Calculated properties

La2O2Se (lanthanum oxyselenide) (P-3m1, trigonal), (10-10) facet, terminated by a half layer of Se over LaO, from the bulk band edges by DFT-HSE06 => surface IP 5.9 eV